| Crystal | Symmetry | Functional | Result |
|---|---|---|---|
| Cr$_3$CoSb$_4$ | P6$_3$/mmc, #194 | PBE | conventional cell volume 311.7 Å³; number of formula units Z 2; volume per atom 19.48 Å³ |
| HfNbTaTiC$_4$ | P$\bar{1}$, #2 | r²SCAN | cell volume (16 atoms) 179.7 Å³ |
| K4Ba2Y2Se6IBr | Pm | r²SCAN | unit cell volume 535.4 Å³; number of formula units Z 1; volume per atom 33.46 Å³ |
| RuRhGa$_2$ | P4/mmm, #123 | LDA | unit cell volume (Z = 1) 52.35 Å³; volume per atom 13.09 Å³ |